First-principles data

Y8AsTe3S3 (R-3m) by r2SCAN+rVV10 → ΔEf -1.78 eV atom⁻¹
(ClF2)(AsF6) (C2/c, #15) by r2SCAN+rVV10 → ΔEf -1.70 eV atom⁻¹
Ta6FeRu (I4/mmm, #139) by r2SCAN meta-GGA → ΔEf -0.16 eV atom⁻¹
NaGd3Ti2Sb2O14 (C2/m, #12) by r2SCAN meta-GGA → ΔEf -2.93 eV atom⁻¹
PdAu2Al2 (Cmc2_1, #36) by r2SCAN meta-GGA → ΔEf -0.51 eV atom⁻¹
La2PtAs2 (P6_3/mmc, #194) by BLYP (remark: doubtful: it includes the strain energy of another functional's geometry) → ΔEf -1.38 eV atom⁻¹
VOF3 (P21/c) by r2SCAN+rVV10 → ΔEf -2.89 eV atom⁻¹
W2MoSe4S2 (P3m1, #156) by r2SCAN+rVV10 → ΔEf -0.74 eV atom⁻¹